DFT results

K2 O2 S2 U1 (space group #12)
functional: r2SCAN
quadrupole coupling size (S): 8.47 MHz
highest NQR line (S): 4.24 MHz

BaCu4P2 (space group C2/m), (110) surface, 11.4 Å film
functional: r2SCAN
density of states within about 0.2 eV of the Fermi level: 0.316 states/eV per atom

Cs3Pb2Cl4F3 (space group Imm2)
functional: HSE06
calculated least direct gap: 4.16 eV
calculated band gap with spin-orbit coupling: 3.11 eV
calculated least direct gap with spin-orbit coupling: 3.14 eV

C$_{14}$H$_{15}$ClO$_{2}$ (space group #4)
functional: r2SCAN+rVV10
mean Bader charge (C): 0.10 e
mean Bader charge (H): 0.08 e
mean Bader charge (O): -1.21 e
mean Bader charge (Cl): -0.26 e

zincblende Si$_{0.5}$Ge$_{0.5}$, P-for-Si substitution adjacent to a Si monovacancy, chemically ordered alloy
functional: r2SCAN
remark: P_Si–v_Si(+1) can rearrange into a lower defect; P_Si–v_Si can rearrange into a lower defect; P_Si(+1) can rearrange into a lower defect
binding energy (positive if they attract) (P_Si(+1) + v_Si(0) → P_Si–v_Si(+1)): 0.20 eV

Ca1 Ga1 Rh1 Y1 (space group #38)
functional: PBEsol
volume: 22 Å³ per atom

As1 Ga5 In1 Sb5 (space group #156)
functional: PBEsol
lowest optical phonon at the zone centre (negative if imaginary): 26.59 cm⁻¹
mean lattice thermal conductivity at 300 K: 9.482 W/(m K)
lattice thermal conductivity across the c axis at 300 K: 10.89 W/(m K)
mean lattice thermal conductivity at 300 K with a single isotope of each element: 9.603 W/(m K)

P4/nmm ZrSiSe(001) on R-3m NaHoS2(10-14)
functional: r2SCAN+rVV10 with HSE06 band edges
remark: this method failed a lab check: a barrier's change between two metals on one substrate; 4f levels left out
electron barrier: 2.27 eV
hole barrier: 0.84 eV

Be1 Cd1 Te2 (space group #122)
functional: r2SCAN+rVV10 and r2SCAN
elastic constant (C11): 76.2 GPa
elastic constant (C12): 40.9 GPa
elastic constant (C13): 40.0 GPa
elastic constant (C33): 66.2 GPa
elastic constant (C44): 31.8 GPa
elastic constant (C66): 32.4 GPa

Sr4InSi (space group C2/c)
functional: r2SCAN
site moments (In): 0.13 μB

O8 P2 Pt1 Sr1 (space group #15)
functional: r2SCAN shifted to the HSE06 gap
refractive index at 589 nm (at 24° from c): 1.85
refractive index at 589 nm (along b): 1.92
refractive index at 589 nm (at 49° from a): 1.94

Ga1 S4 Sc5 (space group #87)
functional: r2SCAN+rVV10
density: 3.86 g/cm³
energy above competing phases: 19 meV/atom
cohesive energy: 5.50 eV/atom
states at Fermi level: 0.34 per eV per atom